First-principles data

Task: estimate the GGA-PBEsol result for CrPt2Ni in P4/mmm.
Answer: magnetic moment per formula unit 2.28 μB

Q: What does r²SCAN give for YHf2Os3 in P4/mmm?
A: The magnetic moment per formula unit is 0.00 μB.

Task: estimate the r²SCAN+rVV10 result for Ca4HfAs4 in C2/c.
Answer: magnetic moment per formula unit 0.00 μB

Q: What does r²SCAN give for Cu2CoInF7 in Imma (remark: another spin order may be lower)?
A: The magnetic moment per formula unit is 3.00 μB.

Task: estimate the r²SCAN+rVV10 result for Mo2Re in P-3m1.
Answer: magnetic moment per formula unit 0.00 μB

Q: What does HSE06 give for Cs2TlInF6 in Fm-3m?
A: The magnetic moment per formula unit is 0.00 μB.

Q: What does rev-vdW-DF2 give for TaNbS6 in Pm?
A: The magnetic moment per formula unit is 0.00 μB.

Task: estimate the r²SCAN+rVV10 result for K2BeSe2 in Ibam.
Answer: magnetic moment per formula unit 0.00 μB